Crystal & Symmetry & Theory & Result \\
\hline
Sr4MoO6 & C2/c & r2SCAN+U & elastic modulus c44 36.2 GPa; elastic modulus c55 59.4 GPa; elastic modulus c66 53.7 GPa; elastic modulus c15 25.4 GPa; elastic modulus c25 -11.2 GPa; elastic modulus c35 11.5 GPa \\
Ca5YAg6 & Cmmm, No. 65 & r2SCAN meta-GGA & elastic modulus c11 73.0 GPa; elastic modulus c12 27.8 GPa; elastic modulus c13 33.1 GPa; elastic modulus c22 70.9 GPa; elastic modulus c23 31.9 GPa; elastic modulus c33 67.4 GPa \\
AgCuGa2O4 & P-6m2 & r2SCAN meta-GGA & elastic modulus c11 260 GPa; elastic modulus c12 93.6 GPa; elastic modulus c13 92.1 GPa; elastic modulus c33 480 GPa; elastic modulus c44 18.6 GPa \\
La4Ag3In2 & C2/m, No. 12 & r2SCAN meta-GGA & elastic modulus c11 76.2 GPa; elastic modulus c12 34.2 GPa; elastic modulus c13 33.2 GPa; elastic modulus c22 81.4 GPa; elastic modulus c23 36.9 GPa; elastic modulus c33 72.6 GPa \\
Ti3Mo2Al & P4/mmm, No. 123 & r2SCAN meta-GGA & elastic modulus c11 233 GPa; elastic modulus c12 124 GPa; elastic modulus c13 107 GPa; elastic modulus c33 225 GPa; elastic modulus c44 18.3 GPa; elastic modulus c66 64.1 GPa \\
Cd3TeSe2 & Fdd2 & r2SCAN+rVV10 & elastic modulus c44 21.0 GPa; elastic modulus c55 21.0 GPa; elastic modulus c66 7.9 GPa \\
Ca6GaAl2 & Immm, No. 71 & r2SCAN meta-GGA & elastic modulus c44 14.2 GPa; elastic modulus c55 15.9 GPa; elastic modulus c66 21.8 GPa \\
Ba2PtZn & R3m, No. 160 & r2SCAN+rVV10 & elastic modulus c11 49.7 GPa; elastic modulus c12 24.5 GPa; elastic modulus c13 8.3 GPa; elastic modulus c33 24.9 GPa; elastic modulus c44 3.1 GPa; elastic modulus c14 1.4 GPa \\
Y2Rh2Al3 & C2/m, No. 12 & r2SCAN meta-GGA & elastic modulus c11 131 GPa; elastic modulus c12 89.1 GPa; elastic modulus c13 64.4 GPa; elastic modulus c22 179 GPa; elastic modulus c23 91.6 GPa; elastic modulus c33 179 GPa \\
CoPt2Cu & R-3m & r2SCAN meta-GGA & elastic modulus c11 384 GPa; elastic modulus c12 146 GPa; elastic modulus c13 140 GPa; elastic modulus c33 361 GPa; elastic modulus c44 61.6 GPa; elastic modulus c14 25.2 GPa \\
BaCu2P4 & Fddd, No. 70 & r2SCAN meta-GGA & elastic modulus c11 155 GPa; elastic modulus c12 42.2 GPa; elastic modulus c13 44.6 GPa; elastic modulus c22 141 GPa; elastic modulus c23 57.7 GPa; elastic modulus c33 143 GPa \\
Ba7B4Se13 & C2/c, No. 15 & r2SCAN+rVV10 & elastic modulus c11 61.4 GPa; elastic modulus c12 19.2 GPa; elastic modulus c13 19.5 GPa; elastic modulus c22 56.0 GPa; elastic modulus c23 19.8 GPa; elastic modulus c33 64.7 GPa \\